DFT (r2SCAN) predicts that La2CuSi [Amm2] has a wavelength at the reflectance minimum of 660 nm and a dip reflectivity R_dip of 49 %.
DFT (r2SCAN) gives Ni3Ge [P6_3/mmc] an interband contribution to ε_2 at 3 eV of 7.9 and an interband contribution to ε_2 at 5 eV of 9.9.
r2SCAN with HSE06 band edges gives Vac(P) in KSi2P3 [C2/c] (Wyckoff position 8f (0.15, 0.32, 0.82), at the chemical potential limit most favorable to the defect) a defect formation energy ΔH_D,q (q = +1, E_F = E_V) of 1.20 eV, a defect formation energy ΔH_D,q (q = 0, E_F = E_V) of 1.94 eV and a defect formation energy ΔH_D,q (q = -1, E_F = E_V) of 3.09 eV.
r2SCAN + spin-orbit coupling predicts that Cs2HgBr4 [P21/c] has a hole-band spin splitting of 0.00 meV, a linear-in-k valence-band spin-splitting parameter of 0.00 eV Å, a spin splitting Δ_CB of 0.00 meV and a SOC-induced spin-splitting parameter α (conduction band) of 0.00 eV Å.